DFT results

Task: estimate the r²SCAN+rVV10 result for CdAs₂ (space group P4₁2₁2, #92) (at a temperature of 300 K).
Answer: lattice thermal conductivity 4.0 W/m·K, isotopically pure κph 4.0 W/m·K, lattice contribution to the thermal conductivity with 100 nm grains 1.7 W/m·K, lattice component of thermal diffusivity 2.7 mm²/s, heat capacity at constant volume (Cv) 1.45 MJ/(m³ K) and heat-capacity-weighted mean anharmonic linewidth relative to frequency (%) 1.4

Q: What does r²SCAN give for Sr₃ScRhO₆ (space group R-3c, #167) (at a temperature of 300 K)?
A: The κL,a is 5.3 W/m·K, the κ_lat (b axis) is 5.3 W/m·K and the lattice thermal conductivity along the c axis is 10 W/m·K.

Q: What does r²SCAN give for Na₃Ca₃AlP₄ (space group P6₃mc, #186) (at a temperature of 300 K)?
A: The κL,a is 1.8 W/m·K, the κ_lat (b axis) is 1.8 W/m·K and the lattice thermal conductivity along the c axis is 2.1 W/m·K.

Task: estimate the r²SCAN+U result for ScMoO₄ (space group Pbcn, #60) (at a temperature of 600 K).
Answer: κL,a 3.3 W/m·K, κ_lat (b axis) 3.8 W/m·K and lattice thermal conductivity along the c axis 3.6 W/m·K